DFT results

* Y7ScO12 (C2/c): r2SCAN cell volume 1162 Å³, number of atoms in the cell 80